Simulation summary

ordered CoBr1.5Cl0.5 (Pmm2) | r2SCAN+U+rVV10 | hole mass (along a) 1.0 m_e | hole mass (along b) 2.2 m_e
AgHg(CO3)2 (C2/c) | r²SCAN | hole mass (at 9° from the normal to the bc plane) 2.3 m_e | hole mass (at 9° from c) 3.6 m_e | hole mass (along b) 5.5 m_e